First-principles data

trigonal F6 Fe1 Li1 Mn1 (P321) / r2SCAN+U / C_v(50 K) 29.7 J/(mol K) / C_v(100 K) 87.3 J/(mol K) / C_v(200 K) 160.2 J/(mol K) / C_v(298 K) 189.9 J/(mol K) / C_v(600 K) 215.1 J/(mol K) / C_v(1000 K) 220.5 J/(mol K)
amorphous As29Ge22Sb10Te39 / r2SCAN+rVV10 (remark: a learned potential made the glass) / S_vib(300 K) 5.29 k_B per atom / ZPE 22.9 meV per atom
monoclinic Au1 Co2 Se12 Ta4 (C2/m) / r2SCAN+rVV10 / energy above hull (E_hull) 7 meV per atom / cohesive energy E_c 4.90 eV per atom / N(E_F) 0.22 per eV per atom / band value of the electronic specific heat coefficient 10.1 mJ/(mol K²) / ρ_calc 8.08 g/cm³ / energy of formation including the spin-orbit interaction -0.711 eV per atom
LaNiSb3 (Pbcm) / r²SCAN / energy above hull (E_hull) 8 meV per atom / cohesive energy E_c 3.97 eV per atom / N(E_F) 0.27 per eV per atom / band value of the electronic specific heat coefficient 3.20 mJ/(mol K²) / ρ_calc 7.48 g/cm³ / energy of formation including the spin-orbit interaction -0.721 eV per atom
monoclinic Lu2 Mg1 N1 O5 Ta1 (P21) / r2SCAN, harmonic / upper bound over lower bound of the lowest forbidden phonon frequency range (DFT-r2SCAN, 1 if there is none) 1.09 / zero-point energy (ZPE) calculated with r2SCAN 65.3 meV per atom / entropy of lattice vibrations at 298 K at the r2SCAN level 203 J/(mol K)
AgCu3 (Pmmm) / r²SCAN / lowest q = 0 optical phonon frequency ν_opt (minus sign if imaginary) 100.3 cm^-1 / isotropically averaged linear thermal expansion coefficient (TEC) at 300 K 16.20 ppm/K / Grüneisen constant γ at 300 K 2.205 / isobaric heat capacity at 300 K 99.08 J/(mol K) / S at 298.15 K 142.80 J/(mol K)
orthorhombic Nb1 Si2 (Cmcm) / PBEsol+DMFT / Sommerfeld coefficient γ 3.201 mJ/(mol K²) [experiment: Nb1 Si2 (P6222): Sommerfeld coefficient = 3.45 mJ/(mol K²) (low-temperature specific heat)]
quaternary Heusler TiFeCoSn / r²SCAN / energy above hull (E_hull) 57 meV per atom / cohesive energy E_c 4.57 eV per atom / N(E_F) 0.32 per eV per atom / band value of the electronic specific heat coefficient 3.00 mJ/(mol K²) / ρ_calc 8.32 g/cm³ / energy of formation including the spin-orbit interaction -0.239 eV per atom